crystal & space group & case & method & remark & result \\
\hline
Sr7Ge6 & Pnma & - & r²SCAN & - & electronic density of states at the Fermi level N(EF) 0.38 per eV per atom \\
K2ReCl4F2 & I4/mmm & - & r2SCAN+rVV10 & - & formation energy relative to the convex hull 36 meV per atom; cohesive energy 3.86 eV per atom; ρ_calc 3.61 g/cm^3; E_form (SOC) -1.980 eV per atom \\
SrMgIr & Pnma & - & r²SCAN & - & minimum magnesium–iridium bond distance d_min 2.72 Å; minimum strontium–iridium bond distance d_min 3.11 Å \\
SrOsFeSe6 & P-31m & - & r²SCAN & not the ground state & DOS near EF (about ±0.4 eV) 0.498 states/eV per atom; spin polarization ratio near the Fermi energy -9.01 % \\
Rb2KLuI6 & Fm-3m & - & r2SCAN+rVV10 & - & minimum lutetium–iodine bond distance d_min 2.94 Å; minimum potassium–iodine bond distance d_min 3.25 Å; minimum rubidium–iodine bond distance d_min 4.38 Å \\
KMoO(PO4)Cl & P4/nmm & - & r2SCAN+U & - & formation energy relative to the convex hull 0.0 meV per atom; ρ_calc 3.05 g/cm^3 \\
Sc3HfCo8 & R3m & - & r²SCAN & - & Sc 3d partial density of states at the Fermi level per eV per Sc atom 0.47; Hf 5d partial density of states at the Fermi level per eV per Hf atom 0.65; Co 3d partial density of states at the Fermi level per eV per Co atom 0.98 \\
Cs2Rb2ZnAs2 & R-3m & - & r2SCAN+rVV10 & - & vibrational free energy F_vib at T = 50 K 13 meV per atom; vibrational free energy F_vib at T = 100 K 2 meV per atom; vibrational free energy F_vib at T = 200 K -35 meV per atom; vibrational free energy F_vib at T = 298 K -85 meV per atom; vibrational free energy F_vib at T = 600 K -280 meV per atom; vibrational free energy F_vib at T = 1000 K -599 meV per atom \\
SbTeI & C2/m & absolute temperature 600 K & r2SCAN+rVV10 & - & lattice thermal conductivity κL in the a direction 0.25 W/(m K); lattice thermal conductivity κl in the b direction 1.1 W/(m K); lattice thermal conductivity κl in the c direction 0.30 W/(m K) \\
Nb2BGe & P63/mmc & - & WC & doubtful & DOS near EF (about ±0.4 eV) 0.471 states/eV per atom \\
PtAgIn4 & P4/mmm & - & r²SCAN & - & Pt 5d partial density of states at the Fermi level per eV per Pt atom 0.18; Ag 4d partial density of states at the Fermi level per eV per Ag atom 0.048; In 5s partial density of states at the Fermi level per eV per In atom 0.079; In 5p partial density of states at the Fermi level per eV per In atom 0.32 \\
RbKMoSe4 & P21/m & - & r2SCAN+rVV10 & - & formation energy relative to the convex hull 4 meV per atom; cohesive energy 3.62 eV per atom; ρ_calc 4.03 g/cm^3 \\
HfSi contact to Si(001), with interfacial S & - & - & r2SCAN with HSE06 band edges & this method failed its lab check & n-type Schottky barrier height 0.47 eV; p-type Schottky barrier height 0.64 eV \\
Zn2TiO4 & Fd-3m & - & r²SCAN & - & Zn 3d orbital occupancy per atom 9.9; barycentre of the filled part of the Zn 3d band referenced to the valence band edge Ev -4.37 eV; Ti 3d orbital occupancy per atom 2.0; barycentre of the filled part of the Ti 3d band referenced to the valence band edge Ev -3.01 eV; O 2p orbital occupancy per atom 5.1; barycentre of the filled part of the O 2p band referenced to the valence band edge Ev -2.76 eV \\
Rb3NaI4 & Cmmm & - & DFT-LDA & doubtful: it includes the strain energy of another functional's geometry & formation energy per atom -1.68 eV per atom \\
non-crystalline As6Ge44Sb20Te30 & - & - & r2SCAN+rVV10 & a learned potential made the glass; its conductivities tend to be high & Cahill-Watson-Pohl minimum thermal conductivity at T = 300 K 0.35 W/(m K); high-temperature limit of the Cahill-Pohl minimum thermal conductivity 0.36 W/(m K); speed of sound (longitudinal) 2.89 km/s; transverse sound velocity 1.62 km/s \\
non-crystalline O0.6La0.4 & - & C_O center, ⟨…⟩ over sites & HSE & this method failed its lab check; a learned potential made the glass & Hubbard correlation energy U_eff of the center with charge +1 0.39 eV; Hubbard correlation energy U_eff of the center with charge 0 0.07 eV; Hubbard correlation energy U_eff of the center with charge -1 -0.29 eV \\
LiInSi2O6 & C2/c & at 600 K & r²SCAN & - & third- to second-order force ratio F3/F2 in percent at classical thermal displacements 19; percent of heat-carrying phonon scattering due to four-phonon processes 16; percentage contribution of tunneling to thermal conductivity 18 \\
H2Pb2SOI2 & Cm & - & DSH & - & computed lowest direct band-gap energy E_dir 3.193 eV \\
RbAl(SO4)2 & C2/m & - & r²SCAN & - & formation energy relative to the convex hull 0.0 meV per atom; cohesive energy 4.81 eV per atom; ρ_calc 3.07 g/cm^3 \\
SrCaCdGa & F-43m & - & AM05 & - & DOS near EF (about ±0.2 eV) 0.624 states/eV per atom; mean Fermi velocity ⟨vF⟩ 6.119 10⁵ m/s \\
HfTi3N2 & Amm2 & - & r²SCAN & - & average QTAIM atomic volume of Hf 18.1 Å³; average QTAIM atomic volume of Ti 12.1 Å³; average QTAIM atomic volume of N 11.9 Å³ \\
Nb3Tc4Ga2 & I4/mmm & spin-orbit: if heavy & phonons alone in r2SCAN, at 300 K & - & phonon-limited electrical resistivity at 300 K (r2SCAN, including any spin-orbit correction) 16.05 μΩ cm; electron MFP at 300 K (r²SCAN, incl. SOC correction if any) 14.0 nm \\
Pt5SnP & P4/mmm & - & r²SCAN & - & Pt 5d orbital occupancy per atom 9.0; centroid of the occupied Pt 5d PDOS (EF = 0) -4.02 eV; Sn 5s orbital occupancy per atom 1.4; centroid of the occupied Sn 5s PDOS (EF = 0) -8.76 eV; Sn 5p orbital occupancy per atom 2.6; centroid of the occupied Sn 5p PDOS (EF = 0) -5.45 eV \\
BiIn7Sb2Te6 & P1 & - & a photodiode's simulation (drift-diffusion, with HSE06's gap and carriers and r2SCAN's spectrum) & - & saturation photocurrent density 17310.7 A/cm²; QE at 850 nm 96 % \\
Na2LiPSe4 & I-4 & - & r2SCAN+rVV10 & - & minimum phosphorus–selenium bond distance d_min 2.21 Å; minimum lithium–selenium bond distance d_min 2.53 Å; minimum sodium–selenium bond distance d_min 2.86 Å \\
PaCl5 & C2/c & - & BSE on r2SCAN & - & linear dichroism in Cl K-edge XAS 0.17 Mb; BSE core-exciton binding energy of the first Cl K-edge peak 1.5 eV \\
CuZnF4 & Cmmm & - & r2SCAN+U & - & formation energy relative to the convex hull 14 meV per atom; ρ_calc 5.01 g/cm^3 \\
CaCoSi2O6 & C2/c & absolute temperature 600 K & r2SCAN+U & - & lattice thermal conductivity κL in the a direction 3.3 W/(m K); lattice thermal conductivity κl in the b direction 2.9 W/(m K); lattice thermal conductivity κl in the c direction 5.2 W/(m K) \\
Ba4Pt2Ga3 & C2/m & - & r²SCAN & - & compression modulus 34 GPa \\
interface of Hg0.3125Cd0.25Mg0.4375S with Hg0.375Mg0.625S0.875Se0.125 on Cd0.4375Mg0.5625S(001) & - & - & HSE06+SOC & - & CBO (Hg0.375Mg0.625S0.875Se0.125 − Hg0.3125Cd0.25Mg0.4375S) 0.094 eV; VBO (Hg0.3125Cd0.25Mg0.4375S − Hg0.375Mg0.625S0.875Se0.125) -0.041 eV; computed band gap Eg of Hg0.3125Cd0.25Mg0.4375S 2.209 eV; computed band gap Eg of Hg0.375Mg0.625S0.875Se0.125 2.262 eV \\
Sr4Au & Pm-3m & - & r²SCAN & - & average interband contribution to Im(ε) in the 800–2500 nm range 30 \\